Calculated properties

When Ru3 Y3 Zn8 (space group Immm, #71) is calculated with r²SCAN, the energy above hull is 23 meV/atom, the cohesive energy is 3.41 eV/atom, the states at Fermi level is 0.47 per eV per atom, the unenhanced Sommerfeld coefficient is 15.7 mJ/(mol K²) and the density is 7.55 g/cm³.
When Ag3 Cl8 Re1 (space group C222, #21) is calculated with r²SCAN+rVV10, the energy above hull is 22 meV/atom, the cohesive energy is 3.09 eV/atom, the states at Fermi level is 0.36 per eV per atom, the unenhanced Sommerfeld coefficient is 10.3 mJ/(mol K²), the density is 4.46 g/cm³ and the formation energy with spin-orbit coupling is -0.747 eV/atom.
We ran r²SCAN, harmonic on wurtzite GaP (space group P63mc) and found that its ratio of the lowest phonon gap's upper edge to its lower (1 if there is no gap) by r2SCAN is 1.36, its zero-point energy by r2SCAN is 46.6 meV per atom and its vibrational entropy at 298 K by r2SCAN is 51.2 J/(mol K). Experimentally, GaP (cubic, F-43m) has a standard entropy of 52.3 J/(mol K) (298 K).
When ZnC₂S₂O₆F₆ (zinc triflate) (space group R-3, #148) is calculated with r²SCAN+rVV10, the isochoric heat capacity (50 K) is 71 J/(mol K), the isochoric heat capacity (100 K) is 133 J/(mol K), the isochoric heat capacity (200 K) is 216 J/(mol K), the isochoric heat capacity (298 K) is 269 J/(mol K), the isochoric heat capacity (600 K) is 357 J/(mol K) and the isochoric heat capacity (1000 K) is 394 J/(mol K).
We ran PBEsol, harmonic, at constant volume on Sc2MoO6 (space group P42/mnm) and found that its harmonic heat capacity at 298 K by PBEsol is 171.0 J/(mol K).
When Hf10 Si7 (space group P-31m, #162) is calculated with r²SCAN, the energy above hull is 82 meV/atom, the cohesive energy is 6.43 eV/atom, the states at Fermi level is 0.41 per eV per atom, the unenhanced Sommerfeld coefficient is 16.3 mJ/(mol K²), the density is 10.71 g/cm³ and the formation energy with spin-orbit coupling is -0.764 eV/atom.
We ran r²SCAN+rVV10 on Ba2 Ge1 In1 Se5 (space group Cmc2₁, #36) and found that its energy above hull is 99 meV/atom, its cohesive energy is 4.06 eV/atom, its states at Fermi level is 0.24 per eV per atom, its unenhanced Sommerfeld coefficient is 5.13 mJ/(mol K²) and its density is 5.49 g/cm³.
We ran r²SCAN on Ti5 V1 Zn2 (space group I4/mmm, #139) and found that its energy above hull is 45 meV/atom, its cohesive energy is 3.97 eV/atom, its states at Fermi level is 0.75 per eV per atom, its unenhanced Sommerfeld coefficient is 14.08 mJ/(mol K²) and its density is 5.43 g/cm³.
When Ir2 Ni2 Rh3 (space group P-1, #2) is calculated with r²SCAN, the energy above hull is 35 meV/atom, the cohesive energy is 5.68 eV/atom, the states at Fermi level is 1.29 per eV per atom, the unenhanced Sommerfeld coefficient is 21.28 mJ/(mol K²), the density is 14.72 g/cm³ and the formation energy with spin-orbit coupling is 0.004 eV/atom.
We ran r²SCAN on Co1 Cu1 Ga2 (space group P4/mmm, #123) and found that its energy above hull is 78 meV/atom, its cohesive energy is 3.67 eV/atom, its states at Fermi level is 0.24 per eV per atom, its unenhanced Sommerfeld coefficient is 2.24 mJ/(mol K²) and its density is 8.73 g/cm³.
When Al6 Cu10 Zn1 (space group P-31m, #162) is calculated with r²SCAN, the energy above hull is 73 meV/atom, the cohesive energy is 3.79 eV/atom, the states at Fermi level is 0.19 per eV per atom, the unenhanced Sommerfeld coefficient is 7.5 mJ/(mol K²) and the density is 6.50 g/cm³.
When Au5ZnSb (space group P4/mmm) is calculated with r²SCAN, the energy above hull is 79 meV/atom, the cohesive energy is 3.04 eV/atom, the states at Fermi level is 0.36 per eV per atom, the unenhanced Sommerfeld coefficient is 5.95 mJ/(mol K²), the density is 14.44 g/cm³ and the formation energy with spin-orbit coupling is -0.020 eV/atom.
When Al1 Co5 Cu1 (space group I4mm, #107) (biaxial ε∥ = -0.8%, (001) plane) is calculated with PBEsol+DMFT, the electronic heat capacity coefficient γ is 66.507 mJ/(mol K²).
We ran r²SCAN on Nb1 Rh1 V2 (space group P4₂/mmc, #131) and found that its energy above hull is 77 meV/atom, its cohesive energy is 5.58 eV/atom, its states at Fermi level is 0.61 per eV per atom, its unenhanced Sommerfeld coefficient is 5.76 mJ/(mol K²) and its density is 8.41 g/cm³.
When Hf4Ir2Cu3 (space group P-3m1) is calculated with r²SCAN, the energy above hull is 105 meV/atom, the cohesive energy is 6.20 eV/atom, the states at Fermi level is 0.53 per eV per atom, the unenhanced Sommerfeld coefficient is 11.16 mJ/(mol K²), the density is 14.01 g/cm³ and the formation energy with spin-orbit coupling is -0.497 eV/atom.
When BaIrO₃ (barium iridate) (space group C2/c, #15) is calculated with r²SCAN, the vibrational entropy (50 K) is 14.5 J/(mol K), the vibrational entropy (100 K) is 43.0 J/(mol K), the vibrational entropy (200 K) is 93.0 J/(mol K), the vibrational entropy (298 K) is 131.5 J/(mol K), the vibrational entropy (600 K) is 210.0 J/(mol K) and the vibrational entropy (1000 K) is 271.5 J/(mol K).